Simulation summary

compound  symmetry  case  theory  remark  result
Cr2TiTe4  C2/m  -  HSE06  -  computed energy gap for one spin direction 0.85 eV
magnesium (10-10) covered by tantalum phosphide (001)  -  -  r2SCAN+rVV10  -  d_min (film–substrate) 2.72 Å; contact potential V_c 0.938 eV
lead mercury titanium oxide PbHgTi2O6  C2/c, No. 15  -  r²SCAN  -  V/N 15.6 Å³/atom
copper magnesium aluminum oxide CuMg14AlO16  Pmmm, No. 47  -  r²SCAN  -  Pugh's ductility index (B/G) 1.37; longitudinal sound velocity v_L 9.29 km/s; speed of sound (transverse waves) 5.65 km/s; average speed of sound 6.24 km/s; Debye temperature T_D 884 K; minimum lattice contribution to the thermal conductivity 2.6 W/(m K)
Ba2SbTeSe5  Cmc21  -  r2SCAN+rVV10  -  total DOS at the Fermi energy calculated with SOC 0.11 per eV per atom
HgFe(SCN)4  I-4  -  HSE06  -  computed bandgap 2.43 eV
Zr2Ni/gallium nitride (0001) interface  -  -  r2SCAN with HSE06 band edges  this method failed its lab check  electron injection barrier 0.36 eV; hole injection barrier 2.79 eV
titanium cobalt nickel germanide Ti2CoNiGe2  Pmc21, No. 26  on the lattice of Ti2CoIrGe2  r²SCAN  -  average nearest-neighbor distance 2.479 Å; average Ni-site bond length (12 nearest neighbors) 2.706 Å
omega-WB2  -  -  HSE06  -  elastic stiffness c33 770.2 GPa; elastic stiffness c44 251.3 GPa; Hill-averaged Poisson ratio 0.210; polycrystalline longitudinal sound velocity 7.366 km/s; transverse elastic wave velocity in the polycrystal 4.462 km/s; Debye temperature from elastic constants 704.3 K
ordered HgSe0.75Te0.25  R3m, No. 160  -  PBEsol  -  minimum optical phonon frequency ω_min at the Γ point (imaginary modes negative) 17.23 cm⁻¹
Rb4SSe  P4/mmm  -  r²SCAN  -  minimum optical phonon frequency ω_min at the Γ point (imaginary modes negative) 50.43 cm⁻¹; mean κ_lat (T = 300 K) 1.921 W/(m K); κ_L perpendicular to c at 300 K 1.979 W/(m K); c-axis phonon thermal conductivity κ_ph at T = 300 K 1.805 W/(m K); isotropic average of the lattice thermal conductivity tensor at 300 K in the absence of isotopic disorder 1.930 W/(m K)
SrMg10Ag2 intermetallic  Fmmm, No. 69  -  r²SCAN  -  Bader volume averaged over Sr sites 22.3 Å³; Bader volume averaged over Mg sites 16.0 Å³; Bader volume averaged over Ag sites 43.6 Å³